First-principles data

At the r²SCAN+D3(BJ) level, Cl on the S site (site 2 of 7) in ordered W$_{0.75}$Mo$_{0.25}$S$_{1.75}$Te$_{0.25}$ (P3m1) (1 out of 28) (remark: doubtful) shows a total spin moment m$_{s}$ of the cell of 0.126 μ_B and a maximum local spin moment of 0.057 μ_B. According to r²SCAN+U, Mn2FeO4 (C2/m) has a 3d orbital population per Mn atom (occupied states) of 5.0, an occupied Mn 3d band centre relative to E$_{F}$ of -3.89 eV, a 3d orbital population per Fe atom (occupied states) of 5.8, an occupied Fe 3d band centre relative to E$_{F}$ of -6.37 eV, a 2p orbital population per O atom (occupied states) of 5.2 and an occupied O 2p band centre relative to E$_{F}$ of -4.62 eV. At the r²SCAN+rVV10 level, CrAsSe$_{3}$ (Pnma) shows a magnitude of C$_{Q}$(As) of 102 MHz and a maximum arsenic nuclear quadrupole resonance (NQR) frequency of 51.0 MHz. According to r²SCAN, an isolated Al solute atom in ZrRhSn (P$\bar{6}$2c) (remark: it replaces Sn) has a ΔH$_{soln}$ (at solute saturation) of 0.19 eV and a relaxation volume ΔV$_{rel}$ of -5.0 Å³ per solute atom.